First-principles data

Experimentally, Ta5Si3 (I4/mcm) has a formation enthalpy of -0.434 eV/atom (298 K). Calculations on alpha-Ta5Si3 [I4/mcm] with DFT-r2SCAN yield an energy of formation of -0.62 eV per atom.

With DFT-r2SCAN, we obtain for RbFeU2S4 [Cmcm] a site moments (Fe) of -2.70 μB and a site moments (U) of 2.46 μB.

Calculations on Ga5Te6 [C2/m] with DFT-HSE06 yield a calculated band gap of 0.00 eV.

With r2SCAN+rVV10, we obtain for C20H25NO5 [P1] an energy of formation of -0.19 eV per atom.

With r2SCAN+rVV10, we obtain for KBiCl4 [C2/c] a band centre from the valence band top (filled shells, Cl 3p) of -1.52 eV.

Calculations on YPaS4 [C2/m] (at T = 300 K) with r2SCAN+rVV10 yield a frequency below which heat is carried (50%) of 43 cm-1 and a frequency below which heat is carried (90%) of 121 cm-1.

Calculations on a lanthanum substitutional on strontium in Sr3SiO [Pnma] (Wyckoff position 4c at (0.01, 0.25, 0.06)) with r2SCAN+rVV10 with HSE06 band edges yield a transition level above valence band (+1/0) of 0.70 eV and a transition level below conduction band (+1/0) of 0.01 eV.

Calculations on CaMnF5 [C2/c] with r2SCAN+U yield an energy above hull of 0.0 meV/atom and a density of 3.11 g/cm³.

With DFT-r2SCAN, we obtain for LaIrSn [Pnma] a field gradient Vzz (La) of 8.38 ×10²¹ V/m², a field gradient's asymmetry (La) of 0.25, a quadrupole coupling size (La) of 41.7 MHz, a highest NQR line (La) of 8.89 MHz, a field gradient Vzz (Sn) of -8.54 ×10²¹ V/m² and a field gradient's asymmetry (Sn) of 0.80.

With DFT-HSE06, we obtain for the (100) surface of K2HgSnSe4 [I-42m] (12.0 Å film) a surface electron affinity of 3.56 eV.

Calculations on a neutral O vacancy in TiSnO4 [Cmmm] with r2SCAN with the RPA's correction yield an energy of a vacancy of O with the RPA's correction of 4.50 eV.

With DFT-r2SCAN, we obtain for Dy2Rh3Si5 [C2/c] a nearest neighbours (Rh–Si) of 2.35 Å and a nearest neighbours (Dy–Si) of 2.97 Å.